Ag₄TeO₅ (I4/m) by DFT (r2SCAN) => volume of the unit cell 275.0 Å³, number of formula units Z 2, volume per atom 13.75 Å³